Calculations on Cu<sub>2</sub>GeSTe<sub>2</sub> (Imm2, No. 44) (uniaxially strained by +3% along [001]) with r2SCAN yield a distance from copper to the furthest atom in its first coordination sphere of 2.269 Å and an average lateral strain of -1.061 %.